Calculated properties

1. cubic ZrNiPtZn (F-43m): DFT (r2SCAN) mean Zr Bader volume 12.4 Å³, mean Ni Bader volume 14.4 Å³, mean Pt Bader volume 22.0 Å³, mean Zn Bader volume 12.5 Å³
2. triclinic C16H17ClN2O4 (P-1): r2SCAN+rVV10 mean C Bader volume 9.0 Å³, mean H Bader volume 6.4 Å³, mean O Bader volume 15.9 Å³, mean N Bader volume 11.9 Å³, mean Cl Bader volume 29.1 Å³
3. monoclinic cesium tetrafluoroarsenate(III) (CsAsF4) (P2_1): DFT (r2SCAN) mean Cs Bader volume 36.4 Å³, mean As Bader volume 16.2 Å³, mean F Bader volume 16.8 Å³
4. Mg3MnNi8 (R3m): DFT (r2SCAN) mean Mg Bader volume 5.5 Å³, mean Mn Bader volume 13.2 Å³, mean Ni Bader volume 15.2 Å³